Calculated properties

| Compound | Symmetry | Case | Functional | Remark | Result |
|---|---|---|---|---|---|
| Na₂ZnSiO₄ (sodium zinc orthosilicate) | Pc | - | r2SCAN | - | averaged Na self-IFC 67 N/m; averaged Zn self-IFC 192 N/m; averaged Si self-IFC 720 N/m; averaged O self-IFC 279 N/m |
| CuPt₃CrS₅ | P1̄ | - | r²SCAN+rVV10 | the magnetic order is undecided | magnetization M 0.01 Bohr magnetons per atom |
| Tl₆Ba₆Hf₄IrTa₇O₃₆ | P3̄m1 | - | r2SCAN | - | ρ_calc 9.67 g/cc; cohesive energy 6.47 eV/atom |
| Sr3Sc2IrO9 | P-3m1 | - | r2SCAN | - | calculated E_g 0.68 eV |
| CaGaTaO₅ | C2/c | - | MACE-MPA-0 (machine-learned potential) | doubtful: the cell is unstable against strain in DFT | VRH shear modulus G 26.77 GPa; isotropic Young's modulus in the Voigt–Reuss–Hill (VRH) scheme 73.10 GPa; Poisson's ratio (Voigt–Reuss–Hill average) 0.365; polycrystalline longitudinal sound velocity 4.703 km/s; shear sound speed (polycrystalline) 2.168 km/s; Debye characteristic temperature from elastic data 305.3 K |
| ZnSnSbAs | Cc | V_Sb defect | r²SCAN+rVV10 with HSE06 band edges | - | (0/1−) charge transition level above the VBM 0.12 eV; (0/1−) charge transition level below the CBM 0.39 eV |
| SrMgPd | P6̄2m | - | r2SCAN | - | avg. Im ε_inter for λ from 800 to 2500 nm 42 |
| zircon-type hafnium(IV) silicate | - | - | HSE06 | - | phonon thermal conductivity in the direction of highest conductivity at 300 K from HSE06 Boltzmann transport calculations 22.22 W/m-K |
| a-SiNO (atomic ratio Si:N:O = 65:30:5, mass density 2.504 g cm⁻³) | - | - | r²SCAN+rVV10 | a learned potential made the glass; this method failed its lab check; its conductivities tend to be low | thermal conductivity at 300 K from Allen-Feldman theory 0.845 W/m-K; thermal diffusivity at 300 K 0.470 mm²/s |
| HgGa₄As₄S | R3m | - | r2SCAN | - | electron density-of-states effective mass 0.055 m_0; electron effective density of states (Nc) at 300 K 3.2e+17 per cm³; CB1–CB2 separation 0.60 eV; effective mass (holes) 0.37 m_0; density of states effective mass of holes 0.91 m_0; valence band effective density of states N_v at 300 K 2.2e+19 per cm³ |
| Ac4O2S3F2 | P-3m1 | - | r2SCAN | - | r²SCAN bandgap excluding SOC 3.31 eV |
| Hg₅Zn₂S₇ | I4̄m2 | - | r2SCAN | - | lowest optical-branch frequency at the BZ center (negative for an imaginary mode) 13.00 cm⁻¹; direction-averaged lattice contribution to the thermal conductivity at 300 K 0.835 W/m-K; basal-plane (⊥ c) lattice thermal conductivity at T = 300 K 0.995 W/m-K; mean phonon thermal conductivity κ_ph at 300 K, excluding phonon-isotope scattering 0.844 W/m-K |